Simulation summary

At the r²SCAN level, Au4Pt2Zn [I4/mmm, #139] shows a unit-cell volume (14 atoms) of 226.9 Å³ and a volume per atom of 16.21 Å³.
At the PBEsol level, MnSnBr6 [R-3] shows a conventional cell volume (hexagonal axes) of 666.7 Å³ and a number of formula units Z of 3.
At the r²SCAN level, MnCuGa [P63/mmc] shows a unit cell volume of 81.44 Å³, a number of formula units Z of 2 and a volume per atom of 13.57 Å³.
At the LDA level, AuCuIn4 [P4/mmm, #123] shows a conventional cell volume of 125.9 Å³, a number of atoms in the cell of 6 and a volume per atom of 20.99 Å³.
At the r²SCAN level, RhW2 [Fd-3m, #227] shows a unit cell volume (24 atoms) of 387.5 Å³.
According to r2SCAN+D3(BJ)-ATM, HfZrB4 [P6/mmm] has a volume of the unit cell (6 atoms) of 60.03 Å³.
At the PBEsol level, CdPb2SeTe2 [P3m1, #156] shows a unit cell volume of 234.0 Å³, a number of formula units Z of 1 and a volume per atom of 38.99 Å³.
At the r²SCAN level, BaAu2Ga [Pnma] shows a conventional cell volume (16 atoms) of 389.6 Å³.
According to r²SCAN, BiGe2HfO8 [I-4m2, #119] has a unit cell volume of 297.1 Å³ and a number of formula units Z of 2.
At the HSE06 level, ferric selenite (Fe2(SeO3)3) [P63/m, #176] shows a volume of the conventional unit cell (28 atoms) of 413.3 Å³.
According to PBE+D3(BJ), GaAlB2N4 [Pmm2] has a conventional cell volume of 78.49 Å³ and a number of atoms in the cell of 8.
At the r²SCAN level, Sc4Zr3O12 [P-1] shows a volume of the unit cell (Z = 2) of 446.1 Å³.